DFT results

r2SCAN+U gives Ac2CuPdO6 [P21/c] an electric field gradient (EFG) V<sub>zz</sub> at copper nuclei of -19.9 ×10²¹ V/m², an EFG asymmetry parameter η at the Cu site of 0.06, a magnitude of C<sub>Q</sub>(Cu) of 106 MHz, a frequency of the uppermost Cu NQR line of 52.9 MHz, an electric field gradient (EFG) V<sub>zz</sub> at actinium nuclei of 17.6 ×10²¹ V/m² and an EFG asymmetry parameter η at the Ac site of 0.99.

Experimentally, unstrained CdO (Fm-3m) has an optical gap of 2.5 eV. rev-vdW-DF2 gives CdO (cadmium oxide) [P3<sub>2</sub>21] (fixed HgO cell) (remark: doubtful: a control may not isolate what it is meant to, or may not be quite as described) a calculated electronic band gap of 0.00 eV.

r²SCAN predicts that YFe<sub>2</sub> [I4<sub>1</sub>/amd] has a DOS at E<sub>F</sub> of 0.74 per eV per atom.

HSE gives CdZnTe<sub>2</sub> [P-4m2] a calculated smallest valence-to-conduction band gap at the same k-point of 1.728 eV.

HSE predicts that an As substitutional on Ge in IrNiGe<sub>2</sub>Si<sub>2</sub> [R-3m] (1/8 substitution) has an electronic density of states near the Fermi level (within about 0.4 eV) of 0.207 states/eV per atom.

DD-RSH-CAM gives a W vacancy in Tb<sub>3</sub>WO<sub>6</sub>(BO<sub>3</sub>) [P6<sub>3</sub>] (remark: further charges may be stable; 4f levels left out) a (3+/4+) CTL above the VBM of 0.48 eV, a (3+/4+) CTL below the CBM of 5.71 eV, a (1+/3+) CTL above the VBM of 2.69 eV and a (1+/3+) CTL below the CBM of 3.50 eV.

r²SCAN predicts that Ti8CoAu3 [P4/mmm] has a N(E<sub>F</sub>) including spin-orbit coupling of 0.48 per eV per atom.

HSE06 + SOC gives conduction electrons in Pt<sub>5</sub>GaP [P4/mmm] a S at carrier concentration 1e+18 cm⁻³ and T = 600 K of 2 uV/K, a S at carrier concentration 1e+19 cm⁻³ and T = 600 K of 2 uV/K, a S at carrier concentration 1e+20 cm⁻³ and T = 600 K of 1 uV/K and a S at carrier concentration 1e+21 cm⁻³ and T = 600 K of -8 uV/K.